NaClO2·3H2O [P-1]
functional: r2SCAN+rVV10
11 component of the elastic stiffness tensor in Voigt notation: 29.9 GPa
12 component of the elastic stiffness tensor in Voigt notation: 13.4 GPa
13 component of the elastic stiffness tensor in Voigt notation: 17.0 GPa
22 component of the elastic stiffness tensor in Voigt notation: 34.0 GPa
23 component of the elastic stiffness tensor in Voigt notation: 15.0 GPa
33 component of the elastic stiffness tensor in Voigt notation: 30.2 GPa

CuIn3Sn [C2/m]
functional: r²SCAN
DOS(EF) (with SOC): 0.36 per eV per atom

BaTaP [P4/nmm]
functional: r2SCAN+rVV10
V/N: 28.5 Å^3/atom

C9H5BrO2 [P21]
functional: r2SCAN+rVV10
Pugh ratio (K/G): 2.19
longitudinal wave velocity: 3.35 km/s
vt: 1.79 km/s
average speed of sound: 1.99 km/s
θD: 269 K
minimum lattice thermal conductivity: 0.79 W/(m K)

monoclinic ZrO2 [P21/c], Al on Zr's site, in the growth that favours it most
functional: r2SCAN with HSE06 band edges
formation energy E_f of the defect with charge +1 for a Fermi level at the top of the valence band: 1.58 eV
formation energy E_f of the defect with charge 0 for a Fermi level at the top of the valence band: 2.90 eV
formation energy E_f of the defect with charge -1 for a Fermi level at the top of the valence band: 3.86 eV

cesium calcium iodide (CsCaI3) [R-3c]
functional: HSE
V/N: 47.0 Å^3/atom

La3AuAl3Si2 (10-10) surface [P-62m], 18.7 Å thick film
functional: r2SCAN+SOC
work function Φ: 2.35 eV

Ca2Sb [P4/nmm]
functional: r2SCAN+rVV10
interstitial electron count per f.u.: 0.27

Hf2ZrS4Te2 [P3m1], under an applied pressure of 1 GPa
functional: rVV10
lowest ω_opt(Γ) (< 0 if imaginary): 21.30 cm⁻¹

Ba3InO [Pm-3m]
functional: r2SCAN+rVV10
DOS at the Fermi level: 0.69 per eV per atom

InAlTe3 [Cc]
functional: r2SCAN+rVV10
theoretical bandgap energy: 1.21 eV

sodium thioarsenite (Na3AsS3) [P213], S_{i} defect
functional: r2SCAN with HSE06 band edges
remark: further charges may be stable
(2+/+) level relative to the valence band maximum: 0.35 eV
(2+/+) level's depth below the conduction band minimum: 3.08 eV
(+/0) level relative to the valence band maximum: 0.52 eV
(+/0) level's depth below the conduction band minimum: 2.91 eV
(0/2-) level relative to the valence band maximum: 2.67 eV
(0/2-) level's depth below the conduction band minimum: 0.77 eV

K6Si2O7 [P21/c], Al_{Si} defect
functional: r2SCAN with HSE06 band edges
remark: further charges may be stable
ZPL energy for electron capture by the 0 charge state: 2.95 eV
reorganisation energy λ for electron capture by a centre of charge 0: 1.15 eV
mean phonon energy Eph for capture of an electron by the 0 charge state: 56 meV
Huang–Rhys factor S (lower bound, electron capture, q = 0): 20.4
classical electron capture barrier for charge state 0: 0.71 eV
emission peak energy for radiative electron capture in charge state 0: 1.80 eV

LiUBr5 [C2/c]
functional: r2SCAN+U
total magnetic moment per atom: 0.29 Bohr magnetons per atom

hexagonal gallium(III) sulfide, Al_{Ga} defect (site 2 of 2), sublattice concentration 1/12
functional: HSE
cell parameter a: 6.520 Å
unit-cell parameter c: 18.15 Å
average distance from the impurity site to the 4 nearest atoms: 2.268 Å
ΔV_atom/V_atom: -0.103 %

rubidium barium phosphate (RbBaPO4) [Pnma]
functional: the study of doping limits (r2SCAN, against HSE06's band edges)
n-type doping limit below the CBM: 1.69 eV
p-type doping limit relative to the valence band maximum: 1.35 eV